With r²SCAN, we obtain for Cu3Ag3In2 in R-3m (2 + 2 superlattice) a formation energy of 0.0 eV/atom.
With r²SCAN, we obtain for Sr2VN3 in C2/c an electronic permittivity of 6.10, an ionic permittivity of 12.1, a refractive index of 2.47, a birefringence of 0.194, a reflectance below the gap of 0.180 and an electronic polarisability of 14.5 Å³ per formula unit.
Calculations on Li3MnCr2O6 in P-1 with r²SCAN+U yield a shear modulus of 77 GPa and a Young's modulus of 192 GPa.
Calculations on the (101) IrNiSn4 surface in P4/mmm (10.9 Å film) with r²SCAN yield a surface energy of 0.7 J/m2.
With r²SCAN with HSE06 band edges, we obtain for Al_{Ge} in Sn7GeO16 in Immm (remark: further charges may be stable) a zero phonon line (electron capture at charge 0) of 1.91 eV, a relaxation energy (electron capture at charge 0) of 1.02 eV, a mean phonon energy (electron capture at charge 0) of 61 meV, a lower bound on the Huang Rhys factor (electron capture at charge 0) of 16.9, a classical barrier to nonradiative capture (electron capture at charge 0) of 0.19 eV and an emission peak if radiative (electron capture at charge 0) of 0.88 eV.
With vdW-DF-cx, we obtain for paraelectric SbSI in Pnma an elastic constant C11 of 36.6 GPa and an elastic constant C13 of 9.0 GPa.
With r²SCAN, we obtain for Pd2BiSb in Pbcm an interband ε2 (0.5 eV) of 78, an interband ε2 (0.75 eV) of 61, an interband ε2 (1 eV) of 47, an interband ε2 (1.25 eV) of 36, an interband ε2 (1.5 eV) of 25 and an interband ε2 (2 eV) of 13.
Calculations on Rb2AgPu3O12 in R-3m with r²SCAN yield a net magnetic moment of 0.1 μB/atom.
Calculations on Sr3Cu2O4F2 in I4/mmm with r²SCAN+U yield a largest spin moment within a sphere of 0.56 μB.
With r²SCAN with spin–orbit coupling, we obtain for KInSe2 in C2/c a valence spin splitting of 0.00 meV, a valence spin splitting coefficient α of 0.00 eV Å, a conduction spin splitting of 0.00 meV and a conduction spin splitting coefficient α of 0.00 eV Å.
With r²SCAN, we obtain for WFeRh2 in I4/mmm a calculated band gap of 0.0 eV.
Calculations on CsMnNpS3 in P2_1/m with HSE06 yield a calculated least direct gap of 1.81 eV.
Calculations on the (010) Sc2PtSn surface in P2_1/m (8.8 Å film) with r²SCAN+SOC yield a density of states within about 0.2 eV of the Fermi level of 0.462 states/eV per atom.
Calculations on Y5TiP6 in C2/m with r²SCAN yield a unscreened plasma energy of free electrons of 2.94 eV, a least unscreened plasma energy over polarisations of 2.78 eV, a lowest plasmon of 16.84 eV, a sunlight absorbed by an opaque piece of 61 %, a daylight through a 10 nm film of 35 % and a width of hyperbolic range of 0.00 eV.
Calculations on Er2FeGa8 in P4/mmm with r²SCAN yield a resistivity times mean free path along worst axis of 22.6 ×10⁻¹⁶ Ω m².
Calculations on NbFeSb in F-43m with HSE06 with spin–orbit coupling yield a undoped Seebeck coefficient with scattering by density of states (900 K) of -676 μV/K.
Calculations on bismuth ruthenate (111) [Fd-3m] on Bi2Te2Se(0001) [R-3m] with r²SCAN+rVV10 yield a shortest distance across of 3.02 Å.
Calculations on HgCd3Se4 in P-43m with r²SCAN+rVV10 yield a volume of 29 Å³/atom.
Calculations on Ta2FeIr9 in P4/mmm with r²SCAN yield a bulk modulus of 333 GPa.
With PBEsol, we obtain for MgZnTe2 in Pmc2_1 (+1.2% biaxial strain in the (100) plane) a lowest optical phonon at the zone centre (negative if imaginary) of 36.96 cm⁻¹, a mean electronic relative permittivity of 7.060 and a long-wavelength refractive index (mean over directions) of 2.657.
Calculations on CdC4N2H4Cl2 in C2/m with r²SCAN+rVV10 yield a formation energy of -0.3 eV/atom.
Calculations on CaSO4 in P6222 with r²SCAN yield an electrons per atom (filled shells, S 3p) of 1.2, a band centre from the valence band top (filled shells, S 3p) of -6.00 eV, an electrons per atom (filled shells, O 2p) of 5.0 and a band centre from the valence band top (filled shells, O 2p) of -2.70 eV.
With r²SCAN+D3(BJ), we obtain for Sb2Se2Te in R-3m (at 3 GPa) a lowest optical phonon at the zone centre (negative if imaginary) of 61.76 cm⁻¹.
Calculations on P4/mmm TiAlN2(001) [rock salt (100)] on I-42d CdSnP2(100) with r²SCAN+rVV10 with HSE06 band edges (remark: this method failed a lab check: a barrier's change between two metals on one substrate) yield an electron barrier of 0.58 eV and a hole barrier of 0.62 eV.